We ran r2SCAN+rVV10 on Th₂Ga₂Te (space group R3̄m, #166) and found that its mean net atomic charge of Th from Bader analysis is 1.54 e, its mean net atomic charge of Ga from Bader analysis is -0.88 e and its mean net atomic charge of Te from Bader analysis is -1.32 e.
When CsSb₂Br₇ (space group P1̄, #2) is calculated with r2SCAN+rVV10, the Br 4p-band center vs. VBM (occupied states) is -1.82 eV.
When ScPd2Ga2 (space group Pmmn) is calculated with r2SCAN, the ΔE_f is -0.72 eV atom⁻¹.
We ran r2SCAN+rVV10 on a film of hexagonal Zr(101̄0) on orthorhombic ZnO₂H₂(101) and found that its shortest interfacial contact distance is 1.97 angstrom and its interface dipole Δ is 0.378 eV.
When Ga₃AlBN₅ (space group R3m, #160) is calculated with PBEsol, the ΔE_f is -0.68 eV atom⁻¹.
When In₂AlGaTe₄ (space group C2, #5) is calculated with AM05, the ΔE_f is -0.25 eV atom⁻¹.
We ran r2SCAN on CaC6 (space group R-3m) and found that its ħΩ_p is 6.1 eV, its Fermi velocity v_F (rms) is 0.86 ×10⁶ m/s, its electron–phonon coupling-weighted log-average phonon energy ħω_log is 32 meV, its coupling-weighted RMS phonon energy is 73 meV, its product λ⟨ω²⟩ of electron-phonon coupling strength and mean-square phonon energy is 4600 meV² and its phonon energy at which the cumulative electron-phonon coupling λ(ω) reaches half its total is 35 meV.
We ran MACE-MPA-0 (machine-learned potential) on Ti4AlC2O (space group P-6m2) and found that its volume per atom is 11.9 Å^3/atom.